r2SCAN meta-GGA run on Lu₅Se₆S₂ (P4₃32) finished: K0 = 41 GPa
r2SCAN meta-GGA run on ZrCrPt₆ (P4/mmm) finished: zirconium 4d density of states at the Fermi energy per eV per zirconium atom = 0.27, chromium 3d density of states at the Fermi energy per eV per chromium atom = 1.45, platinum 5d density of states at the Fermi energy per eV per platinum atom = 0.80